Calculated properties

- Ni3AlSn (P2/m): DFT-r2SCAN unit-cell volume 1078 Å³, number of formula units Z 16, volume per atom 13.47 Å³
- rhombohedral Tl2UTe3O12 (R-3m, rhombohedral): DFT-r2SCAN unit-cell volume (hexagonal axes, 54 atoms) 882.4 Å³